formula & space group & theory & adsorption energy of whole CH4 in r2SCAN [eV] \\
\hline
CsTl$_5$Bi$_2$(001) surface & Immm & r²SCAN & -0.08 \\